When Pd$_2$CuNiIn$_4$Bi$_2$ (P3m1) (1:1 superlattice) is calculated with HSE, the density of states N(E) averaged over approximately E$_F$ ± 0.4 eV is 0.340 states/eV per atom. When a V$_{Hf}^{0}$ center in HfIrGe (Pnma) (calculated in a cell of 24 atoms) is calculated with r²SCAN, the density of states N(E) averaged over approximately E$_F$ ± 0.4 eV is 0.414 states/eV per atom. When CsCl-type ScAg is calculated with WC, the density of states N(E) averaged over approximately E$_F$ ± 0.4 eV is 0.997 states/eV per atom. We ran HISS on a Mg$_{In}$ center in Bi2Te3-type In$_2$Te$_3$ (1 in every 14 substituted) and found that its density of states N(E) averaged over approximately E$_F$ ± 0.4 eV is 0.212 states/eV per atom. We ran GGA-PBEsol on MoIrCo$_2$ (Amm2) and found that its density of states N(E) averaged over approximately E$_F$ ± 0.4 eV is 0.872 states/eV per atom, its near-E$_F$ spin polarization is 2.08 % and its maximum atom-resolved spin moment is 0.529 μB. We ran LAK on Mg$_3$RhZn$_8$ (R3m) (remark: doubtful) and found that its density of states N(E) averaged over approximately E$_F$ ± 0.4 eV is 0.204 states/eV per atom. When Ti6CuRhPt4 (Pmmm) is calculated with HISS, the density of states N(E) averaged over approximately E$_F$ ± 0.4 eV is 0.675 states/eV per atom. When Zn$_4$CoIr$_7$ (C2) is calculated with r²SCAN, the density of states N(E) averaged over approximately E$_F$ ± 0.4 eV is 0.784 states/eV per atom, the near-E$_F$ spin polarization is 6.00 % and the maximum atom-resolved spin moment is 1.916 μB. When Cu$_{15}$In$_4$ (P4/mmm) is calculated with BLYP, the density of states N(E) averaged over approximately E$_F$ ± 0.4 eV is 0.308 states/eV per atom. When W$_2$SiGe$_3$ (Amm2) is calculated with GGA-PBEsol, the density of states N(E) averaged over approximately E$_F$ ± 0.4 eV is 0.237 states/eV per atom, the Voigt–Reuss–Hill shear modulus is 159.8 GPa, the E$_{Hill}$ is 379.1 GPa, the ν$_H$ is 0.186, the longitudinal wave speed c$_L$ in a polycrystal is 5.952 km/s and the shear sound speed (polycrystalline) is 3.696 km/s. When TaNiGe (Pnma) is calculated with vdW-DF3-opt2, the density of states N(E) averaged over approximately E$_F$ ± 0.4 eV is 0.555 states/eV per atom. We ran DFT-LDA on Ni$_5$Co$_2$SiGe$_3$ (P3m1) and found that its density of states N(E) averaged over approximately E$_F$ ± 0.4 eV is 0.657 states/eV per atom. When Rh$_3$PtAl$_4$ (Pmmm) is calculated with r2SCAN+SOC, the density of states N(E) averaged over approximately E$_F$ ± 0.4 eV is 0.289 states/eV per atom. We ran GGA-PBEsol on CuPb2 (Fm-3m) (remark: doubtful) and found that its density of states N(E) averaged over approximately E$_F$ ± 0.4 eV is 0.584 states/eV per atom. When Hf$_5$Zr$_2$N$_2$ (C2/m) is calculated with r2SCAN+D3(BJ), the density of states N(E) averaged over approximately E$_F$ ± 0.4 eV is 0.805 states/eV per atom. When Ag$_{10}$Te$_4$SeS (C2) (P = 3 GPa) is calculated with SOGGA11, the density of states N(E) averaged over approximately E$_F$ ± 0.4 eV is 0.360 states/eV per atom. When U$_2$RuGa$_8$ (P4/mmm) (+2.4% uniaxial deformation along [001], cell otherwise fixed) is calculated with mBEEF (remark: not the ground state), the density of states N(E) averaged over approximately E$_F$ ± 0.4 eV is 0.757 states/eV per atom and the near-E$_F$ spin polarization is 34.58 %. When a Pb$_{Mg}$ center in Mg$_3$Pt$_3$Al$_2$ (P6$_3$/mcm) (1 in every 12 substituted) is calculated with SCAN+rVV10, the density of states N(E) averaged over approximately E$_F$ ± 0.4 eV is 0.314 states/eV per atom. We ran DFT-LDA on HfMo4Se10 (P-3m1) and found that its density of states N(E) averaged over approximately E$_F$ ± 0.4 eV is 0.566 states/eV per atom. When Ir$_3$Rh$_3$Pt$_2$Al$_8$ (Fmm2) (Fmm2-ordered, unlike-pair fraction 57%) is calculated with LDA+SOC, the density of states N(E) averaged over approximately E$_F$ ± 0.4 eV is 0.282 states/eV per atom. We ran rMS-RPBEl on La$_2$Pd$_4$Pt$_2$Ga (C2/m) and found that its density of states N(E) averaged over approximately E$_F$ ± 0.4 eV is 0.352 states/eV per atom. When Cr$_2$TiNbN$_4$ (P1) is calculated with r²SCAN, the density of states N(E) averaged over approximately E$_F$ ± 0.4 eV is 0.275 states/eV per atom and the maximum atom-resolved spin moment is 2.607 μB. When Mg$_2$GdAu (I4/mmm) is calculated with WC, the density of states N(E) averaged over approximately E$_F$ ± 0.4 eV is 1.280 states/eV per atom and the maximum atom-resolved spin moment is 7.091 μB. When NbRh (P4/mmm) is calculated with HSE, the density of states N(E) averaged over approximately E$_F$ ± 0.4 eV is 0.682 states/eV per atom.